Calculated properties

crystal; space group; method; remark; total spin moment [μB/formula unit]
cubic Y3Al3V2O12; Ia-3d; r2SCAN+U; the magnetic order is undecided; 4.0
orthorhombic Rh3SbTe; Pmc2_1; r2SCAN+rVV10; -; 0.00
cubic Li3B3C20; Pm-3n; r²SCAN; -; 0.00
tetragonal GeSi3C4; I-42m; r²SCAN; -; 0.00
layered Li2MnO3; -; PW91; not the ground state; 3.0
monoclinic Mg2V3O8; C2/m; GGA-PBEsol; other calculations of this phase find no net moment; 0.99
cubic La4Rh6Pd7; Im-3m; r²SCAN; -; 0.00
MnBeGeSiAs4; I-4; PBEsol+SOC; another spin order may be lower; 4.93
Ruddlesden-Popper Sr2MnO4; -; HSE; not the ground state; 3.00
L12 CrCo3; Pm-3m; GGA-PBEsol; doubtful; 0.32
BaRh5As3; Cmcm; r²SCAN; -; 0.00
PuB6; P4/mmm; GGA-PBEsol; -; 0.00